First-principles data

NiCoSb2S2 [P2_1, No. 4] was studied in DFT-r2SCAN, where its calculated VBM-to-CBM gap of the insulating spin channel equals 0.81 eV.
Within DFT-r2SCAN, La2AgSn2 [P4/mbm, No. 127] is found to have a 400–700 nm absorption cross section per volume of a sphere in water in the small-particle limit of 15 μm²/μm³ and a 700–1350 nm absorption cross section per volume of a sphere in water in the small-particle limit of 5.9 μm²/μm³.
Zr4NO [I41md] (-3% uniaxial strain along [001], other dimensions held) was studied in TPSS (remark: doubtful: the average over energy may be far from the value at the Fermi level itself, and can even change the other way), where its density of states within about 0.4 eV of the Fermi energy equals 0.493 states/eV per atom.
TlBe2PuF8 [P-1, No. 2] was studied in r2SCAN+U, where its Pu magnetic moment equals 4.41 μ_B.
The (10-11) surface of Ta5Ni8 [R-3m, No. 166] (8.1 Å film) was studied in DFT-HSE06, where its density of states within about 0.2 eV of the Fermi energy equals 0.646 states/eV per atom.
Mn6AlSi [P4/mmm, No. 123] was studied in DFT-r2SCAN, where its magnetic moment per atom equals 0.38 Bohr magnetons per atom.
Within DFT-HSE06, CuScSnTeSe2 [Cmcm, No. 63] is found to have a calculated direct band gap of 1.07 eV, a calculated E_gap with SO coupling of 0.31 eV and a calculated minimum direct band gap with spin-orbit coupling of 1.00 eV.
Within DFT-r2SCAN, SrZnAl [Pnma, No. 62] is found to have an average net Bader charge per Sr atom of 1.29 e, an average net Bader charge per Zn atom of -1.04 e and an average net Bader charge per Al atom of -0.25 e.
Within r2SCAN+rVV10, Sr2LaSe3 [P-3m1, No. 164] is found to have a Drude plasma frequency of 2.80 eV, a root mean square (RMS) electron velocity on the Fermi surface of 5.55 ×10⁵ m/s, a ρλ of 35.2 ×10⁻¹⁶ Ω m², a smallest intraband plasma frequency of 1.29 eV, a Drude plasma energy (maximum over directions) of 3.31 eV and a resistivity scaling figure of merit ρλ for the best axis of 25.3 ×10⁻¹⁶ Ω m².
Sc3NiIn5 [P-62m, No. 189] was studied in DFT-r2SCAN, where its unscreened Drude ħω_p equals 2.56 eV, its lowest principal unscreened plasma frequency equals 2.26 eV, its ħω of the lowest plasmon equals 12.76 eV, its total solar absorptance of an opaque surface equals 46 %, its daylight transmission at 10 nm thickness equals 27 % and its bandwidth of hyperbolic dispersion equals 0.00 eV.
Within DFT-r2SCAN, ScHfAu4 [C2/m, No. 12] is found to have a G-modulus of 63.7 GPa, a tensile modulus of 168 GPa, a ν of 0.32, a theoretical density of 15.3 g/cm3, a bulk modulus (K) of 151 GPa and a universal anisotropy of 1.2.
N-type conduction in BaSr2MgSi2O8 [P-3m1, No. 164] was studied in HSE06 + spin-orbit coupling, where its thermopower at 600 K for a doping level of 1e+18 cm⁻³ equals -470 uV/K, its thermopower at 600 K for a doping level of 1e+19 cm⁻³ equals -275 uV/K and its thermopower at 600 K for a doping level of 1e+20 cm⁻³ equals -108 uV/K.